r²SCAN run on AgTiMoO6 (P1) finished: Vzz(Ag) = -10.5 ×10²¹ V/m², electric field gradient asymmetry η at the silver nucleus = 0.15, Vzz(Ti) = 3.56 ×10²¹ V/m², electric field gradient asymmetry η at the titanium nucleus = 0.40, modulus of the titanium nuclear quadrupole coupling e²Qq/h = 21.3 MHz, position of the highest-frequency peak in the titanium NQR spectrum = 4.48 MHz
r²SCAN run on YZn2In2 (I4/mmm) finished: Vzz(Y) = 3.96 ×10²¹ V/m², electric field gradient asymmetry η at the yttrium nucleus = 0.00, Vzz(Zn) = -2.38 ×10²¹ V/m², electric field gradient asymmetry η at the zinc nucleus = 0.00, modulus of the zinc nuclear quadrupole coupling e²Qq/h = 7.02 MHz, position of the highest-frequency peak in the zinc NQR spectrum = 2.11 MHz
r²SCAN run on La2CoInSn (P4/mmm) finished: Vzz(La) = 16.2 ×10²¹ V/m², electric field gradient asymmetry η at the lanthanum nucleus = 0.59, modulus of the lanthanum nuclear quadrupole coupling e²Qq/h = 80.7 MHz, position of the highest-frequency peak in the lanthanum NQR spectrum = 16.7 MHz, Vzz(Co) = -15.7 ×10²¹ V/m², electric field gradient asymmetry η at the cobalt nucleus = 0.00
r2SCAN+rVV10 run on NaAgPuSe3 (Cmcm) finished: Vzz(Na) = 0.22 ×10²¹ V/m², electric field gradient asymmetry η at the sodium nucleus = 0.90, modulus of the sodium nuclear quadrupole coupling e²Qq/h = 0.563 MHz, position of the highest-frequency peak in the sodium NQR spectrum = 0.317 MHz, Vzz(Ag) = -3.39 ×10²¹ V/m², electric field gradient asymmetry η at the silver nucleus = 0.46
r²SCAN run on CoGe (C2/m) finished: Vzz(Co) = 1.41 ×10²¹ V/m², electric field gradient asymmetry η at the cobalt nucleus = 0.31, modulus of the cobalt nuclear quadrupole coupling e²Qq/h = 14.3 MHz, position of the highest-frequency peak in the cobalt NQR spectrum = 3.04 MHz, Vzz(Ge) = -7.33 ×10²¹ V/m², electric field gradient asymmetry η at the germanium nucleus = 0.05
r²SCAN run on TlCdGaF6 (Imma) finished: Vzz(Tl) = -2.54 ×10²¹ V/m², electric field gradient asymmetry η at the thallium nucleus = 0.48, Vzz(Cd) = 11.9 ×10²¹ V/m², electric field gradient asymmetry η at the cadmium nucleus = 0.89, Vzz(Ga) = 5.43 ×10²¹ V/m², electric field gradient asymmetry η at the gallium nucleus = 0.04
r2SCAN+U+rVV10 run on KSn2VCl8 (P-1) finished: Vzz(K) = -1.95 ×10²¹ V/m², electric field gradient asymmetry η at the potassium nucleus = 0.28, modulus of the potassium nuclear quadrupole coupling e²Qq/h = 2.84 MHz, position of the highest-frequency peak in the potassium NQR spectrum = 1.44 MHz, Vzz(Sn) = -8.91 ×10²¹ V/m², electric field gradient asymmetry η at the tin nucleus = 0.39
r²SCAN run on MgIrPdZn (Pmmm) finished: Vzz(Mg) = 1.27 ×10²¹ V/m², electric field gradient asymmetry η at the magnesium nucleus = 0.44, modulus of the magnesium nuclear quadrupole coupling e²Qq/h = 6.13 MHz, position of the highest-frequency peak in the magnesium NQR spectrum = 1.77 MHz, Vzz(Pd) = -4.57 ×10²¹ V/m², electric field gradient asymmetry η at the palladium nucleus = 0.59